DFT results

Q: What does PET-OMat-S (machine-learned potential) give for Cr2GaC [C2/m]?
A: The lowest optical phonon at the zone centre (negative if imaginary) is 111.8 cm⁻¹.

Task: estimate the HISS+SOC result for Ba2Sb [Fm-3m].
Answer: lowest optical phonon at the zone centre (negative if imaginary) 79.91 cm⁻¹

Q: What does r2SCAN give for PbO2 [Pnnm] (pressurized to 4.5 GPa)?
A: The lowest optical phonon at the zone centre (negative if imaginary) is 84.48 cm⁻¹.

Task: estimate the PET-OMat-S (machine-learned potential) result for MgSbSe2Br [C2/m].
Answer: lowest optical phonon at the zone centre (negative if imaginary) 41.70 cm⁻¹

Q: What does r2SCAN give for NaYIn2Br6 [R3]?
A: The lowest optical phonon at the zone centre (negative if imaginary) is 29.20 cm⁻¹, the mean electronic relative permittivity is 3.708, the long-wavelength refractive index (mean over directions) is 1.925 and the birefringence (extraordinary less ordinary index) is -0.034.

Q: What does r2SCAN give for Na2CuTaS4 [I-42m]?
A: The lowest optical phonon at the zone centre (negative if imaginary) is 67.83 cm⁻¹.

Task: estimate the r2SCAN result for L21 NbRu2Al (uniaxial strain ∥ [001]: +0.8%).
Answer: lowest optical phonon at the zone centre (negative if imaginary) 201.8 cm⁻¹

Task: estimate the PBEsol result for B6P2AsSb3 [P3m1] (-1.6% biaxial strain in the (10-10) plane).
Answer: lowest optical phonon at the zone centre (negative if imaginary) 62.67 cm⁻¹

Q: What does PBEsol give for LaAuSn [P63mc] (+1% biaxial strain in the (0001) plane)?
A: The lowest optical phonon at the zone centre (negative if imaginary) is 57.29 cm⁻¹.

Task: estimate the PBEsol result for Mg2Cd3ZnSe6 [C222].
Answer: lowest optical phonon at the zone centre (negative if imaginary) 44.94 cm⁻¹

Q: What does SevenNet-l3i5 (machine-learned potential) give for MgZnSeTe [R3m]?
A: The lowest optical phonon at the zone centre (negative if imaginary) is 49.03 cm⁻¹.

Q: What does LDA give for SrZn2GaSi [I4mm]?
A: The lowest optical phonon at the zone centre (negative if imaginary) is 82.29 cm⁻¹.